1. FeCo2SnN [P4/mmm]: r2SCAN electric field gradient Vzz at Fe -3.11 ×10²¹ V/m², asymmetry parameter of the electric field gradient at Fe 0.00, electric field gradient Vzz at Co -6.34 ×10²¹ V/m², asymmetry parameter of the electric field gradient at Co 0.48, magnitude of the Co quadrupole coupling constant 64.4 MHz, Co NQR frequency ν_NQR (highest line) 13.5 MHz
2. kotoite-type nickel orthoborate: r2SCAN+U O a-axis RMS displacement at 298 K 0.065 Å, root-mean-square displacement of oxygen atoms along b at 298 K 0.077 Å, u_rms of O along c at 298 K 0.068 Å
3. orthorhombic calcium bismuth tantalate, self-trapped electron: r2SCAN trapping energy 0.05 eV, depth of the level below the bottom of the conduction band 0.72 eV, lattice distortion energy 0.67 eV
4. InGaAs2 [I-42d], C on As's site: r2SCAN+rVV10 with HSE06 band edges E(0/−) - E_VBM 0.02 eV, E_CBM - E(0/−) 0.84 eV